First-principles data

r²SCAN run on La2Zn4Al3Sn intermetallic (space group P-4m2) finished: unscreened intraband plasma energy = 3.75 eV, minimum Drude plasma frequency over polarization directions = 2.49 eV, ħω of the lowest plasmon = 13.06 eV, plasmonic FOM (−Re ε/Im ε) at 633 nm = 0.09, solar absorptivity of the opaque material = 39 %, luminous transmittance of a 10 nm thick film = 17 %
r²SCAN run on TiNb2Zn (space group P4mm) finished: unscreened intraband plasma energy = 3.94 eV, minimum Drude plasma frequency over polarization directions = 3.04 eV, ħω of the lowest plasmon = 18.70 eV, plasmonic FOM (−Re ε/Im ε) at 633 nm = 0.13, solar absorptivity of the opaque material = 37 %, luminous transmittance of a 10 nm thick film = 19 %
r²SCAN run on nickel gallium silicide Ni5Ga2Si (space group I4/mmm) finished: unscreened intraband plasma energy = 4.03 eV, minimum Drude plasma frequency over polarization directions = 3.87 eV, ħω of the lowest plasmon = 18.11 eV, plasmonic FOM (−Re ε/Im ε) at 633 nm = 0.49, solar absorptivity of the opaque material = 38 %, luminous transmittance of a 10 nm thick film = 29 %
r²SCAN run on calcium rhodium platinum germanide Ca2Rh3PtGe4 (space group P-4m2) finished: unscreened intraband plasma energy = 4.05 eV, minimum Drude plasma frequency over polarization directions = 2.98 eV, ħω of the lowest plasmon = 14.98 eV, plasmonic FOM (−Re ε/Im ε) at 633 nm = 0.86, solar absorptivity of the opaque material = 36 %, luminous transmittance of a 10 nm thick film = 41 %
r²SCAN run on MnNiPdAl (space group I-4m2) finished: unscreened intraband plasma energy = 6.76 eV, minimum Drude plasma frequency over polarization directions = 6.06 eV, ħω of the lowest plasmon = 15.99 eV, plasmonic FOM (−Re ε/Im ε) at 633 nm = 0.17, solar absorptivity of the opaque material = 38 %, luminous transmittance of a 10 nm thick film = 35 %
r²SCAN run on Ba5Au4In intermetallic (space group P4/mmm) finished: unscreened intraband plasma energy = 3.92 eV, minimum Drude plasma frequency over polarization directions = 3.31 eV, ħω of the lowest plasmon = 2.91 eV, transparency window width above the plasmon energy = 0.00 eV, plasmonic FOM (−Re ε/Im ε) at 633 nm = 0.44, solar absorptivity of the opaque material = 43 %
r²SCAN run on TaFe4Ir (space group F-43m) finished: unscreened intraband plasma energy = 2.99 eV, ħω of the lowest plasmon = 21.59 eV, solar absorptivity of the opaque material = 39 %, luminous transmittance of a 10 nm thick film = 15 %, average interband contribution to Im(ε) in the 800–2500 nm range = 51
r²SCAN run on barium palladium phosphide BaPd8P4 (space group I4/m) finished: unscreened intraband plasma energy = 3.35 eV, minimum Drude plasma frequency over polarization directions = 3.28 eV, ħω of the lowest plasmon = 13.24 eV, plasmonic FOM (−Re ε/Im ε) at 633 nm = 0.48, solar absorptivity of the opaque material = 41 %, luminous transmittance of a 10 nm thick film = 36 %
r²SCAN run on BaCa2LaAu intermetallic (space group P4/mmm) finished: unscreened intraband plasma energy = 2.50 eV, minimum Drude plasma frequency over polarization directions = 2.33 eV, ħω of the lowest plasmon = 3.93 eV, transparency window width above the plasmon energy = 0.00 eV, plasmonic FOM (−Re ε/Im ε) at 633 nm = 0.58, solar absorptivity of the opaque material = 40 %
r²SCAN run on Ta4Ir5In (space group Pmmm) finished: unscreened intraband plasma energy = 5.51 eV, minimum Drude plasma frequency over polarization directions = 2.74 eV, ħω of the lowest plasmon = 14.44 eV, solar absorptivity of the opaque material = 40 %, luminous transmittance of a 10 nm thick film = 18 %, width of the photon-energy range with hyperbolic dispersion = 0.00 eV
r²SCAN run on BaPd3Zn9 intermetallic (space group C2/m) finished: unscreened intraband plasma energy = 4.44 eV, minimum Drude plasma frequency over polarization directions = 4.24 eV, ħω of the lowest plasmon = 10.88 eV, plasmonic FOM (−Re ε/Im ε) at 633 nm = 0.79, solar absorptivity of the opaque material = 29 %, luminous transmittance of a 10 nm thick film = 30 %
r2SCAN+rVV10 run on strontium zinc tin nitride Sr2ZnSnN (space group P2_1/m) finished: unscreened intraband plasma energy = 2.55 eV, minimum Drude plasma frequency over polarization directions = 0.79 eV, ħω of the lowest plasmon = 9.43 eV, solar absorptivity of the opaque material = 61 %, width of the photon-energy range with hyperbolic dispersion = 0.35 eV